First-principles data

formula  symmetry  theory  unit cell volume [Å³]  number of formula units Z  volume per atom [Å³]
AuGaSe₂  No. 115  SevenNet-0 (machine-learned potential)  103.0  1  25.75